Calculated properties

r2SCAN predicts that Ti2Hg (I4/mmm) has an electronic density of states near the Fermi level (within about 0.2 eV) of 0.771 states/eV per atom and an average band velocity magnitude at EF of 2.758 10⁵ m/s.

r2SCAN predicts that Pb3ZnS4 (P4/mmm) (remark: doubtful) has a me* of 0.29 mₑ.

r2SCAN gives Ba2PdH4 (No. 62) an elastic stiffness C11 of 68.2 GPa, an elastic stiffness C12 of 23.2 GPa, an elastic stiffness C13 of 25.6 GPa, an elastic stiffness C22 of 76.7 GPa, an elastic stiffness C23 of 24.8 GPa and an elastic stiffness C33 of 73.7 GPa.

r²SCAN+U gives NaLa4S5 (No. 87) (remark: without scattering by electrons; metallic, and in good metals electrons carry most of the heat; the lattice part leaves out scattering by electrons, so may be too high) a lattice thermal conductivity along the a axis at 300 K from the Boltzmann transport equation with r2SCAN+U of 12.14 W m⁻¹ K⁻¹, a r2SCAN+U phonon thermal conductivity in the b direction at 300 K from the Boltzmann transport equation of 12.14 W m⁻¹ K⁻¹, a κL along c at 300 K (r2SCAN+U, phonon BTE) of 18.87 W m⁻¹ K⁻¹, a lattice thermal conductivity along the most conductive direction at 300 K (BTE, r2SCAN+U) of 18.87 W m⁻¹ K⁻¹ and an orientation-averaged κph at 300 K with all elements monoisotopic (Boltzmann transport, r2SCAN with a Hubbard U correction) of 14.42 W m⁻¹ K⁻¹.

HSE06 predicts that the (1 0 3) face of Ag3InGa2Se6 (No. 82) (top layer 3 Ag, then Se, from the bulk band edges) has a surface electron affinity of 4.55 eV.

PBEsol predicts that calcium trisulfide (No. 41) ((001)-plane biaxial strain: -1.5%) has a theoretical lowest direct band-gap energy E_dir of 0.696 eV.

PBEsol predicts that YSc2InN (P4/mmm) has a basal-plane ρλ of 21.09 10⁻¹⁶ Ω m², a bulk resistivity × MFP, c direction of 20.27 10⁻¹⁶ Ω m², a ν_VRH of 0.200, a polycrystalline P-wave velocity of 6.243 km s⁻¹, an isotropic aggregate VS of 3.822 km s⁻¹ and a θD^el of 473.0 K.

r²SCANh predicts that CaGa2S3Se (No. 1) has a theoretical lowest direct band-gap energy E_dir of 4.049 eV.

r2SCAN predicts that Sc3RhIr2Sn3 (P-62m) has a L* value of 74, a CIELAB a* of -1, a CIELAB yellow-blue coordinate b* of -1 and a chroma C* of 2.

r²SCAN with spin–orbit coupling predicts that electron transport in CaCuP (No. 194) (remark: The undoped crystal's own electrons and holes change the coefficient by 10 μV/K or more up to 10²⁰ per cm³ at 300 K, up to 10²¹ at 600 K and up to 10²¹ at 900 K, and the second set's often at heavier doping and lower temperature too. Those values, of which some even have their sign reversed, hang on the overlap, and on giving electrons and holes the same relaxation time. r2SCAN can close a real gap. HSE06 gives these bands a gap of 0.40 eV) has a S at carrier concentration 1e+18 cm⁻³ and T = 600 K of 21 μV K⁻¹, a S at carrier concentration 1e+19 cm⁻³ and T = 600 K of 14 μV K⁻¹, a S at carrier concentration 1e+20 cm⁻³ and T = 600 K of -49 μV K⁻¹ and a S at carrier concentration 1e+21 cm⁻³ and T = 600 K of -132 μV K⁻¹.

r2SCAN gives Ti8Ir7Al15 (No. 44) a plasma energy of 1.41 eV, an RMS Fermi velocity of 1.41 ×10⁵ m/s, a ρ0 × λ of 38.8 ×10⁻¹⁶ Ω m², a lowest free-carrier plasma energy of 1.29 eV, a maximum Drude plasma frequency of 1.51 eV and a product of resistivity and electron mean free path along the most favourable axis of 34.0 ×10⁻¹⁶ Ω m².

r²SCAN+rVV10 with HSE06 band edges predicts that a substitutional nitrogen impurity at the tellurium site in HgCd2Te2Se (No. 36) (in the growth limit that most favours this defect) has a midgap formation energy of 3.76 eV.

r2SCAN gives Sc37Si30S7 (No. 35) a G of 58 GPa and an elastic modulus of 142 GPa.

r2SCAN gives Ti2NbSi6 (No. 21) a real part of the dielectric constant at a wavelength of 633 nm of 11 and an imaginary permittivity ε″ at 633 nm of 17.

r2SCAN gives Nd3Si2S8I (C2/c) a bulk modulus K of 53 GPa.

BEEF-vdW gives LiSe8 (C2/m) an electronic density of states near the Fermi level (within about 0.2 eV) of 0.334 states/eV per atom.

PBEsol gives InGa4P5 (No. 160) (uniaxially strained by +2% along [0001], zero transverse strain) a theoretical lowest direct band-gap energy E_dir of 0.915 eV.

optB88-vdW gives HfAg (No. 129) an E_form of -0.13 eV per atom.

r²SCAN shifted to the HSE06 gap gives CsAtF2 (No. 166) a photon energy at which the direct absorption coefficient reaches 1 μm⁻¹ of 5.13 eV, a theoretical onset–gap separation (E_onset − E_gap) of 1.89 eV, a photon energy at which the direct absorption coefficient reaches 10 μm⁻¹ of 5.91 eV, a direct absorption coefficient at 589 nm of 0.00 per μm and an ideal PCE at 0.5 μm absorber thickness (direct transitions only) of 0.2 %.

r²SCAN+rVV10 with HSE06 band edges predicts that In (101)/Y2SiO5 (001) has an n-SBH of 2.61 eV.

r2SCAN gives NiCu2Zn (Pmm2) an elastic stiffness C44 of 99.4 GPa, an elastic stiffness C55 of 36.9 GPa and an elastic stiffness C66 of 103 GPa.

HSE03 gives W2CoIrSi2 (R-3m) an electronic density of states near the Fermi level (within about 0.2 eV) of 0.499 states/eV per atom.

r2SCAN predicts that Ti2NiPdCu2In2 (No. 115) has an interband ε2 averaged over 800–2500 nm of 32.

HSE06, on the structure from r²SCAN, of the electrons alone, at long wavelengths predicts that Ag2MnSiS4 (I-4) has a Δn of 0.050 and a refractive index of 2.316.

r2SCAN gives Fe8Pt6CoPd (No. 2) (at 10 GPa) a maximum first-shell Pt–neighbour separation r_max of 2.770 Å and a volume change of -4.266 %.

r²SCAN+rVV10 gives CsSnSe3 (No. 2) an electron effective mass mn* (density of states) of 0.75 mₑ, a conduction band effective density of states Nc at 300 K of 1.6e+19 per cm³, an energy of the next conduction band above the lowest one of 0.77 eV, a hole effective mass of 1.8 mₑ, a mdh* of 2.0 mₑ and a valence band effective density of states Nv at 300 K of 7.1e+19 per cm³.

r²SCAN+U gives BiCrAsO6 (C2) a G of 62.7 GPa, an elastic modulus of 166 GPa, a lateral contraction ratio ν of 0.32, a theoretical density of 6.72 g/cc, a bulk modulus (K) of 151 GPa and an elastic anisotropy (universal index) of 2.4.

r²SCAN with spin–orbit coupling gives Ca3Al2N4 (P212121) a valence-band spin splitting of 1 meV and a conduction band spin-splitting energy of 0.00 meV.

r²SCAN+rVV10 gives PbZr3O2 (No. 7) a maximum magnetic moment on an individual atom of 0.13 μ_B, a μ_0M_s of 0.02 T, a spin polarization ratio at the Fermi energy (absolute value) of 11 % and an energy by which FM order is favored over the best competing order of 6 meV per magnetic atom.

r2SCAN gives ThCo9Si2 (I41/amd) a μ_0M_s of 0.98 T and a spin polarization at the Fermi level of -28 %.

r2SCAN predicts that Sr2MnMoN4 (Pmmn) has an average manganese spin moment with its induced spin polarisation included of 4.87 μ_B.

r2SCAN predicts that ScZrPd4Ga2 (No. 187) has an elastic stiffness C11 of 214 GPa, an elastic stiffness C12 of 130 GPa, an elastic stiffness C13 of 102 GPa, an elastic stiffness C33 of 215 GPa and an elastic stiffness C44 of 35.5 GPa.